When a (100) slab of ZrSnGe2O7 (space group C2) (O termination above half a layer of O, Ge, half a layer of O and ZrSnO, from the bulk band edges) is calculated with r2SCAN, the surface ionization energy is 5.8 eV.
When a (001) slab of Al7BN8 (space group Cm) (AlBN2 termination above Al2N2, from the bulk band edges) is calculated with r2SCAN, the surface ionization energy is 6.5 eV.
When a two-dimensional crystal of ThNI is calculated with TASK, the ionization potential is 6.2 eV.
When a (010) slab of AgMgInSe3 (space group Cm) is calculated with r²SCAN+rVV10, the surface ionization energy is 5.8 eV.
When a (10-11) slab of Ca2SnSe3 (space group P-3m1) (half a layer of Sn termination above Se, from the bulk band edges) is calculated with HSE06, the surface ionization energy is 4.3 eV.
When the (001) surface of RbNb4Br11 (space group Pmma) (ending in half a plane of Rb over Br, from the bulk band edges) is calculated with HSE06, the surface ionization energy is 4.7 eV.
When a (100) slab of LaTl5S4 (space group C2/m) (16.6 Å thick) is calculated with HSE06, the surface ionization energy is 5.1 eV.
When a (010) slab of MgLu2TiO6 (space group P21/c) (5.5 Å thick) is calculated with PBEsol, the surface ionization energy is 5.8 eV.
We ran r2SCAN on a (120) slab of Ca4Bi6O13 (space group Amm2) (3 O termination above Ca, from the bulk band edges) and found that its surface ionization energy is 5.5 eV.
We ran r2SCAN on a (311) slab of GaMo4Te4Se4 (space group F-43m) (TeSe termination above Ga, from the bulk band edges) and found that its surface ionization energy is 5.2 eV.
We ran r2SCAN on a (110) slab of β-PtO2 (space group Pnnm) (O termination above O and 2 Pt, from the bulk band edges) and found that its surface ionization energy is 7.5 eV.
When a (110) slab of CdBeS2 (space group I-42d) (S termination above CdBe, from the bulk band edges) is calculated with r2SCAN, the surface ionization energy is 6.4 eV.
When a (10-1) slab of Sn5Se4 (space group P21/c) (Se termination above Sn and Sn, from the bulk band edges) is calculated with HSE06, the surface ionization energy is 5.2 eV.
We ran r2SCAN on a (101) slab of SrBiO2Br (space group Cmcm) (SrBiO2Br termination above SrBiO2Br, from the bulk band edges) and found that its surface ionization energy is 5.2 eV.
We ran r2SCAN on a (001) slab of Sr3Mn2O7 (space group I4/mmm) and found that its surface ionization energy is 3.6 eV.
When a (110) slab of CoBr2 (space group Pna21) is calculated with r2SCAN, the surface ionization energy is 6.5 eV.
We ran r2SCAN on the (111) surface of CuGeF6 (space group P-1) (ending in F over 2 F, from the bulk band edges) and found that its surface ionization energy is 8.1 eV.
We ran PBEsol on a (010) slab of Cd2Hg3STe4 (space group Cm) (6.8 Å thick) and found that its surface ionization energy is 5.1 eV.
We ran PBEsol on a (010) slab of InGaAl3Sb5 (space group Cm) (4.4 Å thick) and found that its surface ionization energy is 5.0 eV.
When a (10-10) slab of CaScCCl (space group P63mc) is calculated with r2SCAN, the surface ionization energy is 3.1 eV.
We ran r2SCAN on a (100) slab of bismuthinite (Bi2S3) (space group Pnma) and found that its surface ionization energy is 5.8 eV.
We ran HSE06 on a (010) slab of Na2Mg2FeH8 (space group Pbam) (H termination above NaH, from the bulk band edges) and found that its surface ionization energy is 5.1 eV.
We ran r²SCAN+rVV10 on a (001) slab of Ag2NOF7 (space group C2) and found that its surface ionization energy is 8.9 eV.
We ran HSE06 on a (001) slab of VMoO5 (space group P4/n) (O termination above V and 4 O, from the bulk band edges) and found that its surface ionization energy is 8.5 eV.
We ran PBEsol on a (001) slab of BaMoO4 (space group P21/m) (14.9 Å thick) and found that its surface ionization energy is 5.7 eV.
We ran HSE06 on the (001) surface of C5H4N2O5Pb (space group P21/c) (ending in H (out of PbH2O) over H (out of PbH2O), O (out of CO2N), H (out of CHON), CON (out of CHON), C3O, CON (out of CO2N), H, PbHO (out of PbH2O), PbHO (out of PbH2O) and H, from the bulk band edges) and found that its surface ionization energy is 6.3 eV.
We ran r²SCAN+U on a (10-11) slab of Ba2NiTeO6 (space group P-3m1) and found that its surface ionization energy is 4.6 eV.
When a (10-1) slab of B6O7N5H11 (space group P21) is calculated with r²SCAN+rVV10, the surface ionization energy is 6.5 eV.
We ran HSE06 on a (210) slab of Sr2NF (space group Fd-3m) (N (out of Sr2N2F2) termination above Sr, Sr2NF2 (out of Sr2N2F2) and Sr, from the bulk band edges) and found that its surface ionization energy is 3.4 eV.
We ran HSE06 on the (100) surface of RbIn3S5 (space group P2/m) (ending in half a plane of S over S and InS, from the bulk band edges) and found that its surface ionization energy is 6.6 eV.
As measured, SiO2 (amorphous) has a surface ionisation energy of 9.4 eV. When a (20-1) slab of moganite (SiO2) is calculated with r²SCAN+rVV10, the surface ionization energy is 8.4 eV.
We ran r2SCAN on a (001) slab of LaCoN3 (space group C2/m) (treated as non-magnetic) and found that its surface ionization energy is 4.7 eV.